AlCd2CuSe4 (I-42m, No. 121) / DFT (PBEsol) (remark: without LO-TO splitting) / highest-frequency Γ mode without LO–TO splitting 337 1/cm
PdYP (Pnma, No. 62) / r2SCAN meta-GGA / incompressibility 123 GPa
ZnPd4Ti4 (I4/mmm, No. 139) / r2SCAN meta-GGA / formation energy from the elements -0.5 eV per atom
Al2O3 glass, iron dopant on an aluminum site, mean value for the sites sampled / HSE06 hybrid DFT (remark: this method failed its lab check; a learned potential made the glass) / (1+/0) charge transition level above the VBM 0.77 eV / (1+/0) charge transition level below the CBM 4.70 eV / (0/1-) charge transition level above the VBM 3.58 eV / (0/1-) charge transition level below the CBM 1.88 eV
FeSi-type OsSi (P213) / r2SCAN meta-GGA / calculated smallest direct band-gap energy Eg,dir 0.68 eV [experimental value: band gap = 0.34 eV (direct)]
TiO2, silver hopping between interstitial positions, anatase, 2+ charge state, unpaired electrons: 1 / RPA+ on HSE06's orbitals (remark: this method missed its lab check) / ΔEm for three-dimensional migration 1.07 eV
ordered Rb1.5K0.5WS4 (P-3m1, No. 164) / r2SCAN+rVV10 shifted to the HSE06 gap / zero-frequency electronic refractive index 2.13 / optical permittivity ε_opt 4.54 / refractive index at 589 nm 2.31 / birefringence in the long-wavelength limit 0.042 / 589 nm birefringence 0.037 / V-number 7.0
Pt4Fe3Ta2 (C2/m, No. 12) / r2SCAN meta-GGA / N(EF) with SOC 0.53 per eV per atom / atomisation energy per atom including spin-orbit effects 5.96 eV per atom
Ga9Ag3Sr (C2/m, No. 12) / r2SCAN meta-GGA / ωp 5.62 eV / RMS Fermi velocity 8.52 ×10⁵ m/s / ρλ 14.0 ×10⁻¹⁶ Ω m² / lowest free-carrier plasma energy 4.56 eV / largest principal plasma frequency 6.32 eV / best-axis ρλ 11.8 ×10⁻¹⁶ Ω m²
shandite-type Sn2Ni3S2 / r2SCAN meta-GGA / elastic tensor component C11 117 GPa / elastic tensor component C12 53.5 GPa / elastic tensor component C13 59.2 GPa / elastic tensor component C33 181 GPa / elastic tensor component C44 47.0 GPa / elastic tensor component C14 -5.2 GPa
Np2MgCa3N6 (C2/m, No. 12) / r2SCAN meta-GGA / hole effective density of states (Nv) at 300 K 2.5e+20 per cm³ / valence-band separation Ev1 − Ev2 within the VBM spin channel 0.04 eV / separation of the valence-band edges of the two spin channels 0.79 eV
Cd4Pb3Te5F4 (P-4m2, No. 115) / r2SCAN+rVV10 / net spin moment 0.0 μB/atom
PdTcF6 (R-3) / r2SCAN meta-GGA / average atomic basin volume of palladium from Bader analysis 14.8 Å³ / average atomic basin volume of technetium from Bader analysis 10.3 Å³ / average atomic basin volume of fluorine from Bader analysis 13.7 Å³
tetragonal VLaO4, native lanthanum interstitial / r2SCAN with HSE06 band edges (remark: further charges may be stable) / (3+/2+) charge transition level above the VBM 3.02 eV / (3+/2+) charge transition level below the CBM 1.57 eV / (2+/1+) charge transition level above the VBM 4.07 eV / (2+/1+) charge transition level below the CBM 0.51 eV
Ca2MnGaO5 (Cm), P substituting for O (next to 1 Ga), 1 in 20 / DFT (PBEsol) / energy of substitution 4.7 eV
(10-1) Ca4GeN4 surface (P21/c, No. 14), terminated by Ge over N, from the bulk band edges / r2SCAN meta-GGA / surface electron affinity χ 2.3 eV
ScYOSe2 (P4/nmm, No. 129), 600 K / r2SCAN meta-GGA / a-axis lattice thermal conductivity 4.1 W/mK / κL along b 4.1 W/mK / phonon thermal conductivity parallel to c 1.0 W/mK
Cu2Al2Te3S (C2) / r2SCAN, of the electrons alone, at long wavelengths / birefringence 0.015 / index of refraction (n) 2.840
Ag2CaGeTe4 (I-42m, No. 121), temperature: 900, bands: hse06, carriers: holes, doping: 19 / r2SCAN's bands fitted to HSE06's (with spin-orbit coupling) / HSE06 band gap of the underlying bands, including spin–orbit coupling 1.26 eV
tetragonal perovskite TiBaO3, copper dopant on a titanium site / r2SCAN with HSE06 band edges (remark: further charges may be stable; By its imaginary polar vibration the perfect crystal would distort at 0 K, and these numbers are for the undistorted form) / zero-phonon line for electron capture in charge state -1 2.14 eV / E_rel (e⁻ capture at q = -1) 1.00 eV / mean phonon energy of the q → q − 1 electron-capture transition with q = -1 65 meV / lower bound on the HR factor for electron capture at charge -1 15.4 / classical energy barrier to non-radiative electron capture by the defect in charge state -1 0.33 eV / luminescence band maximum for radiative capture of an electron by the defect with charge -1 1.14 eV
Al7PBi2Sb4 (R3m, No. 160) / DFT (PBEsol) / mean atomic volume 29 Å³ per atom
MnC6N2H4Br2 (P21, No. 4) / r2SCAN+rVV10 and HSE06 / highest polar LO phonon frequency 3199 1/cm
ZnInAsTe (R3m) / r2SCAN meta-GGA / density 5.56 g/cm3 / formation energy ΔEcp relative to the most competing phases 10 meV atom⁻¹ / crystal binding energy relative to isolated atoms 2.72 eV per atom
PdGdP (P63/mmc, No. 194) / r2SCAN meta-GGA / electron occupation of the 5d subshell per gadolinium atom 2.0 / occupied Gd 5d band centre relative to EF -3.29 eV / electron occupation of the 4f subshell per gadolinium atom 7.1 / occupied Gd 4f band centre relative to EF -5.68 eV / electron occupation of the 4d subshell per palladium atom 9.2 / occupied Pd 4d band centre relative to EF -3.93 eV
C6H4BO2Cl (C2/c, No. 15) / r2SCAN+rVV10 / ratio of bulk to shear moduli (K/G) 2.56 / longitudinal sound velocity 3.24 km/s / transverse sound velocity 1.64 km/s / average sound speed v_avg 1.84 km/s / Debye temperature (ΘD) 247 K / minimum lattice thermal conductivity 0.74 W/mK
ZnAg2Li2F6 (C2/m, No. 12) / r2SCAN meta-GGA / band gap Eg neglecting spin-orbit coupling (r2SCAN) 2.32 eV
Ga2Al2BAs5 (R3m) / PET-OMat-S (machine-learned potential) / single-crystal elastic constant C44 38.25 GPa / VRH Poisson's ratio 0.248 / empirically predicted hardness HV 6.393 GPa / longitudinal acoustic velocity (polycrystalline average) 5.344 km/s / polycrystalline transverse sound velocity 3.094 km/s / θD from the mean sound velocity 366.4 K
ScLu3O6 (Ia-3, No. 206) / r2SCAN meta-GGA / mean atomic volume 13 Å³ per atom
V2RhAl2 (I4/mmm) / r2SCAN meta-GGA / aluminum electric field gradient (Vzz) -1.41 ×10²¹ V/m² / asymmetry parameter η of the Al EFG tensor 0.00 / unsigned quadrupole coupling constant (QCC) of Al 5.01 MHz / highest Al NQR frequency 1.50 MHz
CaAs2O6 (P-31m, No. 162) / optB86b-vdW / formation energy from the elements -1.9 eV per atom
ordered MgGe0.5Si0.5N2 (Pmn21, No. 31), germanium vacancy / HSE06 hybrid DFT / (1-/2-) charge transition level above the VBM 2.40 eV / (1-/2-) charge transition level below the CBM 1.57 eV / (2-/3-) charge transition level above the VBM 2.53 eV / (2-/3-) charge transition level below the CBM 1.44 eV / (3-/4-) charge transition level above the VBM 3.34 eV / (3-/4-) charge transition level below the CBM 0.63 eV
ordered Ga0.75Al0.25P (I-42m, No. 121), gallium vacancy, 4d (0, 0.5, 0.25), growth limit minimizing the defect's ΔHf / r2SCAN with HSE06 band edges / energy of formation for net charge -3 with the electron chemical potential at the VBM 7.03 eV